Computed values

crystal & symmetry & functional & result \\
\hline
VWCN & Pmn21 & PBEsol & unit cell volume 75.19 Å³; number of formula units Z 2 \\
cubic GaIrTiSr & F-43m, No. 216 & PET-OMAD-S (machine-learned potential) & conventional cell volume 280.9 Å³; number of formula units Z 4 \\
2H-aluminium nitride & - & PET-OMat-S (machine-learned potential) & unit cell volume (4 atoms) 42.53 Å³ \\
trigonal Bi$_2$Au$_2$CaBa & P-3m1, No. 164 & LDA & unit cell volume (6 atoms) 162.1 Å³; volume per atom 27.01 Å³ \\